{"formula": "V2O3(SeO3)2", "sg": "P21/c, no. 14", "xc": "r2SCAN+rVV10", "energy above hull [meV/atom]": 0.0, "cohesive energy [eV/atom]": 4.86, "density [g/cm³]": 3.98}
{"formula": "MnIr(112) on top of BaCu2S2(100)", "xc": "r2SCAN+rVV10", "shortest distance across [Å]": 2.31, "interface dipole [eV]": -0.0952}
{"formula": "CuMoO4-III", "sg": "P-1", "case": "-4.5% biaxial strain in the (010) plane", "xc": "HLE17", "remark": "not the ground state", "magnetic moment [μB per atom]": 0.2}
{"formula": "Sr2MgReN4", "sg": "P21/m", "xc": "r²SCAN", "formation energy [eV per atom]": -0.9}
{"formula": "Cu3Al", "sg": "I4/mmm", "case": "(112) surface, ending in Cu3Al over Cu3Al", "xc": "r²SCAN", "tensile surface stress averaged over directions [N/m]": 2.5}
{"formula": "Rb2Ag2HfTe4", "sg": "C222", "xc": "r2SCAN+rVV10", "bulk over shear modulus": 2.01, "longitudinal sound speed [km/s]": 2.57, "transverse sound speed [km/s]": 1.41, "mean sound speed [km/s]": 1.57, "Debye temperature [K]": 144, "minimum lattice thermal conductivity [W/(m K)]": 0.28}
{"formula": "Cu2HgSnSe2S2", "sg": "C2", "xc": "r²SCAN", "formation energy [eV per atom]": -0.4}
{"formula": "CaZr2Pd3", "sg": "P4/mmm, no. 123", "xc": "r²SCAN", "width of hyperbolic range [eV]": 0.00, "mean interband ε2 from 800 to 2500 nm": 27}
{"formula": "ScPdCuSi2", "sg": "I-4m2, no. 119", "xc": "r²SCAN", "colour CIELAB (L*)": 74, "colour CIELAB (a*)": 1, "colour CIELAB (b*)": 1, "colour CIELAB (C*)": 2}
{"formula": "TiCu2Au", "sg": "F-43m, no. 216", "xc": "r²SCAN", "states at the Fermi level [per eV per atom]": 0.79}
{"formula": "FePt2Cu", "sg": "Pmmm, no. 47", "xc": "r²SCAN", "resistivity times mean free path along worst axis [×10⁻¹⁶ Ω m²]": 13.2, "spin polarisation of current [%]": 34}
{"formula": "theta-Al2O3", "sg": "C2/m", "case": "S on O's site, site 4i at 0.16 0 0.61", "xc": "r2SCAN with HSE06 band edges", "remark": "further charges may be stable", "unpaired electrons (charge +4)": 0.00, "unpaired electrons (charge +2)": 0.00, "unpaired electrons (charge +1)": 1, "unpaired electrons (charge 0)": 0.00}
{"formula": "ordered In0.5Al0.5P", "sg": "P-4m2, no. 115", "case": "phosphorus-on-indium antisite defect", "xc": "r2SCAN with HSE06 band edges", "emission width at 300 K (hole capture at charge 0) [eV]": 0.26}
{"formula": "TiPtSn(110) contacted by manganese bismuth (10-10)", "xc": "r2SCAN+rVV10 with HSE06 band edges", "remark": "this method failed a lab check: a barrier's change between two metals on one substrate", "electron barrier [eV]": 0.78, "hole barrier [eV]": 0.43}
{"formula": "Zr5Al3", "sg": "P63/mcm, no. 193", "xc": "r²SCAN", "states at the Fermi level [per eV per atom]": 0.97}
{"formula": "MnPt4Cu4", "sg": "I4/mmm, no. 139", "xc": "r²SCAN", "calculated band gap [eV]": 0.0}
{"formula": "Fe4W2O9", "sg": "Cc, no. 9", "xc": "r2SCAN+U", "shear modulus [GPa]": 54, "Young's modulus [GPa]": 144}
{"formula": "La4Co3RuO12", "sg": "P-1", "case": "99Ru Mössbauer spectrum", "xc": "r²SCAN", "isomer shift against Ru metal (Ru) [mm/s]": -0.02, "quadrupole coupling (Ru) [mm/s]": 0.06, "field gradient Vzz (Ru) [×10²¹ V/m²]": 0.77, "field gradient's asymmetry (Ru)": 0.36}
{"formula": "MgAl2Se4", "sg": "I-4, no. 82", "case": "conduction-band electrons", "xc": "r2SCAN + spin-orbit coupling", "highest power factor over relaxation time (300 K) [×10¹⁰ W/(m K² s)]": 8.0, "highest power factor over relaxation time (600 K) [×10¹⁰ W/(m K² s)]": 26, "highest power factor over relaxation time (900 K) [×10¹⁰ W/(m K² s)]": 49}
{"formula": "Pd5Ag2Sb", "sg": "I4/mmm, no. 139", "xc": "r²SCAN", "density [g/cm³]": 11.21, "energy above competing phases [meV/atom]": 5, "cohesive energy [eV/atom]": 3.85, "states at Fermi level [per eV per atom]": 0.42}
{"formula": "ordered Ta0.25Nb0.75C", "sg": "Cmmm, no. 65", "xc": "r²SCAN", "interband ε2 (3 eV)": 8.0, "interband ε2 (5 eV)": 13}
{"formula": "CaPbSiO5", "sg": "C2/c, no. 15", "xc": "r2SCAN shifted to the HSE06 gap", "refractive index at 589 nm (at 10° from a)": 1.90, "refractive index at 589 nm (along b)": 1.94, "refractive index at 589 nm (at 12° from c)": 1.95}
{"formula": "zinc blende aluminium arsenide", "sg": "F-43m, no. 216", "case": "tellurium-silicon pair (Te_As–Si_Al)", "xc": "HSE06", "metastable transition level above valence band (+2/+1) [eV]": 1.54, "metastable transition level below conduction band (+2/+1) [eV]": 0.55, "metastable transition level above valence band (+1/0) [eV]": 1.06, "metastable transition level below conduction band (+1/0) [eV]": 1.04}
{"formula": "Fr2TeCl6", "sg": "Fm-3m, no. 225", "xc": "LAK", "hole mass (harmonic mean over directions) [m_e]": 2.157, "median energy of the optical transitions [eV]": 7.332}